DFT results

Crystal & Space group & System & Method & Remark & Result \\
\hline
triclinic NaPTeO5 & P-1, no. 2 & - & r2SCAN meta-GGA & - & volume 13.3 Å³ per atom \\
triclinic AgCuPuS3 & P-1, no. 2 & - & r2SCAN meta-GGA & - & 4d orbital population per Ag atom (occupied states) 9.8; band center ε_4d − E_F of occupied Ag states -4.06 eV; 3d orbital population per Cu atom (occupied states) 9.6; band center ε_3d − E_F of occupied Cu states -2.52 eV; 6d orbital population per Pu atom (occupied states) 2.3; 5f orbital population per Pu atom (occupied states) 5.2 \\
monoclinic Co3Sn4 & C2/m, no. 12 & ferromagnetically ordered & r2SCAN meta-GGA & doubtful: it includes the strain energy of another functional's geometry & formation enthalpy 0.08 eV/atom \\
monoclinic tricalcium divanadate & C2/m, no. 12 & - & GGA-PBEsol & - & conduction-band effective mass 1.92 mₑ \\